BaSrMg2Zn2P4 (#11)
functional: r2SCAN+rVV10
shear modulus: 34 GPa
Young's modulus: 87 GPa

SrNdAlO4 (#107)
functional: r2SCAN
shear modulus: 100 GPa
Young's modulus: 250 GPa

Y3PdCu2 (#65)
functional: r2SCAN
shear modulus: 34.5 GPa
Young's modulus: 90.6 GPa
Poisson ratio: 0.31
density: 6.59 g/cm³
hydrostatic bulk modulus: 81.1 GPa
universal anisotropy index: 0.00

DyRu2Zn20 (#227)
functional: r2SCAN
shear modulus: 61.3 GPa
Young's modulus: 154 GPa
Poisson ratio: 0.26
density: 8.00 g/cm³
hydrostatic bulk modulus: 107 GPa
universal anisotropy index: 0.04

Sc3Rh4Zn (R-3m)
functional: r2SCAN
shear modulus: 65 GPa
Young's modulus: 172 GPa

La6(NH2)2As5 (#12)
functional: r2SCAN+D4
shear modulus: 20 GPa
Young's modulus: 52 GPa

ZnNiO2 (R-3m)
functional: r2SCAN+U
shear modulus: 85.4 GPa
Young's modulus: 225 GPa
Poisson ratio: 0.31
density: 6.86 g/cm³
hydrostatic bulk modulus: 202 GPa
universal anisotropy index: 0.06

TbAu3Al7 (#167)
functional: r2SCAN
shear modulus: 70.5 GPa
Young's modulus: 175 GPa
Poisson ratio: 0.24
density: 7.94 g/cm³
hydrostatic bulk modulus: 113 GPa
universal anisotropy index: 0.22

K2LiAlP2 (Ibam)
functional: r2SCAN
shear modulus: 21.0 GPa
Young's modulus: 51.5 GPa
Poisson ratio: 0.23
density: 2.09 g/cm³
hydrostatic bulk modulus: 30.8 GPa
universal anisotropy index: 0.73

Bi2MgO6 (magnesium bismuthate) (#150)
functional: r2SCAN
shear modulus: 55 GPa
Young's modulus: 144 GPa

LuMn2GaGe (#107)
functional: r2SCAN
shear modulus: 49 GPa
Young's modulus: 123 GPa

GeO2 (germanium(IV) oxide) (#5)
functional: r2SCAN
shear modulus: 18.2 GPa
Young's modulus: 45.1 GPa
Poisson ratio: 0.24
density: 3.58 g/cm³
hydrostatic bulk modulus: 28.0 GPa
universal anisotropy index: 0.93
experimental value: GeO2 (amorphous): bulk modulus = 23.9 GPa; GeO2 (amorphous, vitreous): Young's modulus = 43.3 GPa (298 K), Poisson's ratio = 0.197 (298 K); GeO2 (rutile structure, P42/mnm): shear modulus = 150.8 GPa (298 K, isotropic average); GeO2 (α, tetragonal, P42/mnm): density = 6.239 g/cm³ (293 K)

LaSc4Zn5 (#123)
functional: r2SCAN
shear modulus: 40.4 GPa
Young's modulus: 102 GPa
Poisson ratio: 0.27
density: 5.40 g/cm³
hydrostatic bulk modulus: 73.0 GPa
universal anisotropy index: 1.5

TaVCSe2 (#156)
functional: r2SCAN+rVV10
shear modulus: 47.5 GPa
Young's modulus: 116 GPa
Poisson ratio: 0.22
density: 8.26 g/cm³
hydrostatic bulk modulus: 53.8 GPa
universal anisotropy index: 4.5

ZrTiRu (#74)
functional: r2SCAN
shear modulus: 47.0 GPa
Young's modulus: 129 GPa
Poisson ratio: 0.37
density: 7.62 g/cm³
hydrostatic bulk modulus: 163 GPa
universal anisotropy index: 1.1

Be2GeSiAs4 (#82)
functional: r2SCAN
shear modulus: 61.0 GPa
Young's modulus: 146 GPa
Poisson ratio: 0.20
density: 4.49 g/cm³
hydrostatic bulk modulus: 80.3 GPa
universal anisotropy index: 0.29

Dy4Mg2ZrGeO12 (#2)
functional: r2SCAN+rVV10
shear modulus: 91 GPa
Young's modulus: 233 GPa

ScTiTa2C4 (P2/m)
functional: r2SCAN
shear modulus: 210 GPa
Young's modulus: 501 GPa
Poisson ratio: 0.19
density: 9.37 g/cm³
hydrostatic bulk modulus: 270 GPa
universal anisotropy index: 0.02

CaCdO2 (R-3m)
functional: r2SCAN
shear modulus: 60 GPa
Young's modulus: 156 GPa

Ca3FeAlZr2SiO12 (I-42d)
functional: r2SCAN+U
shear modulus: 70.0 GPa
Young's modulus: 178 GPa
Poisson ratio: 0.28
density: 4.08 g/cm³
hydrostatic bulk modulus: 133 GPa
universal anisotropy index: 0.13

CuTiTaO5 (#62)
functional: r2SCAN
shear modulus: 25 GPa
Young's modulus: 70 GPa

Sr6MnIn(BO3)6 (P-1)
functional: r2SCAN+U
shear modulus: 48.5 GPa
Young's modulus: 124 GPa
Poisson ratio: 0.28
density: 4.51 g/cm³
hydrostatic bulk modulus: 91.7 GPa
universal anisotropy index: 0.39

MgPtZn (#63)
functional: r2SCAN
shear modulus: 39.9 GPa
Young's modulus: 106 GPa
Poisson ratio: 0.33
density: 9.51 g/cm³
hydrostatic bulk modulus: 96.2 GPa
universal anisotropy index: 0.54

Ta4SeS (#99)
functional: r2SCAN+rVV10
shear modulus: 60 GPa
Young's modulus: 148 GPa

VSb(PO4)2 (#11)
functional: r2SCAN+U
shear modulus: 29.9 GPa
Young's modulus: 76.0 GPa
Poisson ratio: 0.27
density: 3.86 g/cm³
hydrostatic bulk modulus: 50.5 GPa
universal anisotropy index: 3.0

BaCuFeF7 (#5)
functional: r2SCAN+U
shear modulus: 25.1 GPa
Young's modulus: 66.8 GPa
Poisson ratio: 0.33
density: 4.93 g/cm³
hydrostatic bulk modulus: 66.0 GPa
universal anisotropy index: 0.88

SrCeI4 (#15)
functional: r2SCAN+U
shear modulus: 12.1 GPa
Young's modulus: 30.6 GPa
Poisson ratio: 0.27
density: 5.08 g/cm³
hydrostatic bulk modulus: 21.9 GPa
universal anisotropy index: 0.74

C8H17B10NO (#4)
functional: r2SCAN+rVV10
shear modulus: 4.4 GPa
Young's modulus: 11.6 GPa
Poisson ratio: 0.32
density: 1.25 g/cm³
hydrostatic bulk modulus: 10.7 GPa
universal anisotropy index: 1.3

half-Heusler LiMgSb
functional: r2SCAN
shear modulus: 29 GPa
Young's modulus: 71 GPa

Cu2HgGeSe2S2 (#5)
functional: r2SCAN
shear modulus: 26.5 GPa
Young's modulus: 70.5 GPa
Poisson ratio: 0.33
density: 6.01 g/cm³
hydrostatic bulk modulus: 69.2 GPa
universal anisotropy index: 0.90

AgVOF4 (P21/c)
functional: r2SCAN
shear modulus: 11.7 GPa
Young's modulus: 30.7 GPa
Poisson ratio: 0.31
density: 4.56 g/cm³
hydrostatic bulk modulus: 26.1 GPa
universal anisotropy index: 0.68

Fe2Co5 (#12)
functional: r2SCAN
shear modulus: 113 GPa
Young's modulus: 285 GPa
Poisson ratio: 0.26
density: 8.59 g/cm³
hydrostatic bulk modulus: 200 GPa
universal anisotropy index: 0.78